Computed values

r2SCAN+rVV10 gives WSe$_{3}$ (space group #129) a unit cell volume of 267.8 Å³ and a number of atoms in the cell of 8. r²SCAN predicts that Ti$_{4}$NbS$_{5}$ (space group #187) has a conventional cell volume of 150.0 Å³ and a number of formula units Z of 1. PBEsol gives ordered Hf$_{0.25}$Zr$_{0.25}$Ti$_{0.5}$PdCuGa (space group #121) a volume of the unit cell (32 atoms) of 468.1 Å³. LDA predicts that B-V$_{2}$O$_{5}$ (space group #15) has a conventional cell volume (Z = 4) of 274.0 Å³. vdW-DF3-opt2 predicts that AlTi$_{2}$S$_{6}$ (space group #162) has a conventional cell volume of 167.0 Å³ and a number of atoms in the cell of 9. SevenNet-0 (machine-learned potential) predicts that Sr3ZrIrO7 (strontium zirconium iridium oxide) (space group I4mm, #107) has a conventional cell volume (24 atoms) of 351.7 Å³. CHGNet 0.3.0 (machine-learned potential) predicts that HfWCo (space group #69) has a volume of the conventional unit cell (Z = 8) of 375.3 Å³ and a volume per atom of 15.64 Å³. PET-MAD-S 1.6 (machine-learned potential) predicts that Ni$_{2}$GeSi (space group #26) has a volume of the unit cell of 101.0 Å³ and a number of formula units Z of 2. BLYP predicts that Pd$_{2}$Si (space group #189) has a unit cell volume of 137.9 Å³ and a number of atoms in the cell of 9. r²SCAN gives BaMgGa (space group #129) a volume of the unit cell (6 atoms) of 183.7 Å³ and a volume per atom of 30.62 Å³. PET-OMat-S (machine-learned potential) gives In$_{2}$Ga$_{3}$PAs$_{4}$ (space group #119) a volume of the unit cell of 509.6 Å³, a number of formula units Z of 2 and a volume per atom of 25.48 Å³. PBEsol predicts that Ca6SeSTe4 (space group C2/m) has a unit cell volume (Z = 2) of 685.0 Å³.